1. Al<sub>6</sub>LiMn<sub>6</sub>Ru<sub>16</sub>SiV<sub>2</sub> (space group #225): r2SCAN rigidity modulus 142 GPa, tensile modulus 353 GPa